Simulation summary

Compound & Space group & System & Theory & Result & observed \\
\hline
tetragonal FePtRh2 & I-4m2 & - & r2SCAN meta-GGA & theoretical band gap with spin-orbit coupling 0.00 eV & - \\
ramsdellite titanium dioxide (100) & - & - & r2SCAN meta-GGA & surface ionization energy 7.89 eV & TiO2 (phase not stated): surface ionisation energy 7.3 eV \\
RbKLi2S2 & P4mm & - & HSE06 hybrid DFT & theoretical band gap 3.91 eV & - \\
cubic BiO6Y3 & Ia-3 & neutral vacancy on the Bi sublattice & r2SCAN meta-GGA & change of the net moment by a vacancy 1 μB & - \\